cobalt disilicide (111) with a tantalum carbide (100) overlayer / r²SCAN+rVV10 / work of separation: 2.38 J/m² / shortest distance across: 1.97 Å / contact potential: -1.53 eV